Calculated properties

Calculations on rhombohedral FeF$_3$ with DFT-r2SCAN yield a net moment m per formula unit of 0.00 Bohr magnetons. Calculations on alpha-GaPO4 [P3121] with DFT-HSE06 yield a net moment m per formula unit of 0.00 Bohr magnetons. Calculations on Zn$_4$Cu$_3$Mn [P4/mmm] with DFT (LDA) (remark: another spin order may be lower) yield a net magnetic moment of 2.55 μB/formula unit. Calculations on Ni$_2$La$_2$Ca [R$\bar{3}$m] with DFT-r2SCAN yield a magnetic moment of 0.43 μB/formula unit. Calculations on MnPt5Zn4 [P4/mmm] with DFT (LDA) (remark: other calculations of this phase find no net moment) yield a magnetic moment of 4.17 μB/formula unit. Calculations on FeTiGe [F$\bar{4}$3m] with DFT-r2SCAN (remark: the magnetic order is undecided) yield a total magnetization of 0.00 μB per formula unit. Calculations on Rb2TeSe3 [P21/c] with r²SCAN+rVV10 yield a net moment per formula unit of 0.00 μB. With DFT-PBEsol, we obtain for BeNa$_2$B$_2$O$_5$ [C2/c] a net moment m per formula unit of 0.00 Bohr magnetons. Calculations on L12 MnPd$_3$ with WC (remark: other calculations of this phase find no net moment) yield a magnetic moment of 4.46 μB/formula unit. Calculations on Y12BiTa3O28 [P2] with r²SCANh yield a total magnetic moment of 0.00 μB/formula unit. With DFT-PBEsol, we obtain for Al$_2$BiVO$_6$ [R3] (remark: another spin order may be lower) a magnetic moment per formula unit of 2.0 μB. Calculations on Ag$_4$Co$_3$Sr$_2$ [Fmmm] with DFT-PBEsol (remark: not the ground state) yield a total spin moment per formula unit of 3.84 μB.